Simulation summary

Q: What does r2SCAN+D3(BJ)-ATM give for LiInS2 (space group Pmn21)?
A: The formation energy is -1.11 eV/atom.

Task: estimate the rMS-RPBEl result for monoclinic Zn3Sn3Se4Te2 (space group #12) (remark: doubtful: it includes the strain energy of another functional's geometry).
Answer: formation energy -0.17 eV/atom

Q: What does r2SCAN+rVV10 give for rhombohedral Cd3Ga2S6 (space group #146)?
A: The formation energy is -0.77 eV/atom.

Task: estimate the r2SCAN+rVV10 result for trigonal Rb2NaIn3Te6 (space group #164).
Answer: formation energy -0.74 eV/atom

Q: What does r2SCAN give for tetragonal Zn2GeS4 (space group #121)?
A: The formation energy is -0.73 eV/atom.

Q: What does mBEEF give for orthorhombic La2NiLiGe4 (space group #38) (remark: doubtful: it includes the strain energy of another functional's geometry)?
A: The formation energy is -0.76 eV/atom.

Task: estimate the r2SCAN result for K2LiSbO4 (space group I-4).
Answer: formation energy -1.79 eV/atom

Q: What does r2SCAN+rVV10 give for orthorhombic ErTmAg2Te4 (space group #35)?
A: The formation energy is -1.06 eV/atom.

Task: estimate the SevenNet-l3i5 (machine-learned potential) result for FeCo4Ni (space group P3m1).
Answer: formation energy 0.02 eV/atom

Q: What does r2SCAN give for orthorhombic Rh6ZnIn5 (space group #65)?
A: The formation energy is -0.52 eV/atom.

Task: estimate the r2SCAN result for cubic MgCu4In (space group #216).
Answer: formation energy -0.12 eV/atom

Q: What does r2SCAN give for monoclinic NaAgPbSe2 (space group #13)?
A: The formation energy is -0.64 eV/atom.